Computed values

r2SCAN meta-GGA gives Sr3AlO4F(100) (No. 140) (Sr termination above 2 O, from the bulk band edges) a surface electron affinity of -0.83 eV. HSE06 hybrid DFT gives HfTi2Fe3Ir2RhGa3 (Cm) a theoretical band gap of 1.02 eV. HSE06 + spin-orbit coupling predicts that n-type carriers in NaHF2 (No. 140) has a highest power factor over relaxation time (300 K) of 3.2 ×10¹⁰ W/(m K² s), a highest power factor over relaxation time (600 K) of 8.8 ×10¹⁰ W/(m K² s) and a highest power factor over relaxation time (900 K) of 16 ×10¹⁰ W/(m K² s). r2SCAN meta-GGA gives La2HfTcO7 (C2221) a largest atomic moment of 1.57 μB, a magnetisation of 0.00 T and a lead of parallel spins over the best other order of -45 meV per magnetic atom. r2SCAN meta-GGA predicts that Sn-119 Mossbauer data on Ba2RhSn2 (No. 12) has a mean isomer shift against CaSnO3 or SnO2 of 1.99 mm/s. r²SCAN+rVV10 with HSE06 band edges predicts that v_S in Cd3Se2S (No. 9) (in the growth that favours it most) (remark: further charges may be stable) has a formation energy with Fermi level at valence band top (charge +2) of -0.47 eV and a formation energy with Fermi level at valence band top (charge 0) of 1.37 eV. r²SCAN+DMFT at 600 K with J = 0.4 eV and a fixed double counting gives FeNiSi (No. 62) (j: 0.4, double counting: fixed, bands: r2scan, kelvin: 600) a magnetic ions' share of the states at the poorer edge of the gap by DMFT, taken as 0 if there is no gap or a wide band sets it of 0.00 %. r2SCAN meta-GGA gives Ti2O(PO4)2(101) (No. 2) (O termination above O, P, 2 O, OP and 2 O) an outer atoms move out from slab middle (O) of 0.02 Å.